{"formula": "Cd2Hg2ZnTe5", "sg": "No. 160", "xc": "DFT-LDA", "unit cell volume (hexagonal axes) [Å³]": 963.1, "number of formula units Z": 3}
{"formula": "KScHf2O6", "sg": "Amm2", "xc": "SevenNet-0+D3(BJ) (machine-learned potential)", "conventional cell volume (Z = 2) [Å³]": 275.3}